{"formula": "Ag12Sn2BiAs (silver tin bismuth arsenide)", "sg": "I4/mmm, no. 139", "xc": "MACE-MPA-0 (machine-learned potential)", "cell volume V [Å³]": 629.4, "number of formula units Z": 2}